Computed values

## BaAu2O2 (I41/amd)
HSE results
calculated bandgap: 2.6 eV

## Li7TaO6 (R3, rhombohedral), biaxial ε∥ = -0.5%, (10-10) plane
GLLB-SC results
calculated direct gap Eg,dir: 7.564 eV

## Fe2Al (I4/mmm, tetragonal)
r²SCAN results
Re(ε) at 633 nm: -3.0
absorptive part ε2 of the complex permittivity for 633 nm light: 15

## CuSiAsTe (R3m, rhombohedral)
HSE06+D3 results
formation energy from the elements: 0.0 eV/atom

## VP4–Ge(110) interface
r²SCAN results
interface energy: 1.13 J m⁻²

## Na2CrF4 (P21/c, monoclinic)
HSE results
remark: the magnetic order is undecided
maximum local magnetic moment: 3.11 Bohr magnetons
saturation magnetic polarisation Js: 0.51 T
energy gain of the FM state over the most stable alternative spin configuration: 0.0 meV per magnetic atom

## Cs2KAt3 (P-3m1, trigonal)
r²SCAN shifted to the HSE06 gap + SOC results
refractive index at 589 nm (E ⊥ c): 1.89
RI at 589 nm (along c): 1.90

## Nb4SnC2Bi (P-6m2, hexagonal)
r²SCAN results
cell volume per atom: 16 A^3/atom

## Nb2VNi (Ama2, orthorhombic), -0.8% [010] uniaxial strain
r²SCAN+SOC results
density of electronic states g(E) within roughly 0.2 eV on either side of the Fermi level: 1.278 states/eV per atom

## Pd3In (Pm-3m, cubic), -1% [001] uniaxial strain
PET-OMAD-S (machine-learned potential) results
min. optical phonon freq. at Γ (imag. as negative): 118.2 cm⁻¹

## Ca3Mg2Ga (Cmmm)
r²SCAN results
reflectivity for light of wavelength 450 nm: 59 %
reflectivity for light of wavelength 550 nm: 59 %
reflectivity for light of wavelength 633 nm: 60 %
reflectivity for light of wavelength 650 nm: 60 %

## La2ZnO4 (Pnma, orthorhombic)
r²SCAN results
volume V at T = 300 K: 17.38 A^3/atom
mass density at 300 K: 5.56 g/cm^3
static bulk modulus B0: 92 GPa

## ZnGa5Bi (P4/mmm, tetragonal)
r²SCAN results
bismuth electric field gradient (Vzz): 17.9 ×10²¹ V/m²
electric field gradient asymmetry η at the bismuth nucleus: 0.00
magnitude of CQ(Bi): 183 MHz
highest Bi NQR frequency: 30.5 MHz

## La2Ni4AlSi (P-3m1, trigonal)
r²SCAN results
shear modulus μ: 31.3 GPa
modulus of elasticity: 84.9 GPa
negative ratio of transverse to axial strain: 0.36
calculated density: 6.56 g/cm^3
incompressibility K: 98.2 GPa
A^U: 1.2

## BaSrCa2P2O (I4mm, tetragonal)
GGA-PBEsol results
min. optical phonon freq. at Γ (imag. as negative): 79.97 cm⁻¹

## GdPt2Si2 (P4/nmm)
r²SCAN+rVV10 results
calculated density: 11.68 g/cm^3
decomposition energy (negative if stable): -71 meV/atom
E_coh: 6.39 eV/atom
electronic DOS g(EF): 0.44 per eV per atom